First-principles data

When Sr3TlAs3 (#8) is calculated with DFT (r2SCAN), the volume of the unit cell (28 atoms) is 846.7 Å³ and the volume per atom is 30.24 Å³. When Cu2CdGeTe2S2 (Fmm2) is calculated with r2SCAN+rVV10, the unit-cell volume (32 atoms) is 754.9 Å³ and the volume per atom is 23.59 Å³. When Au2ZrAl (Fm-3m) is calculated with DFT (r2SCAN), the unit cell volume (16 atoms) is 288.5 Å³. When W2CuRuIr2Rh2 (C222) is calculated with MACE-MPA-0 (machine-learned potential), the cell volume is 229.9 Å³ and the number of formula units Z is 2. When CsNa2Mn2F7 (#139) is calculated with PBE+U, the unit cell volume is 382.1 Å³ and the number of formula units Z is 2. We ran PET-OMAD-S (machine-learned potential) on MgZnO2 (#160) and found that its unit cell volume (hexagonal axes) is 142.4 Å³ and its number of formula units Z is 3. We ran DFT (PBE) on rock-salt ZrN and found that its unit-cell volume (Z = 4) is 97.02 Å³. When CoPtNi2Ge2 (#99) is calculated with DFT (r2SCAN), the unit cell volume (6 atoms) is 76.83 Å³.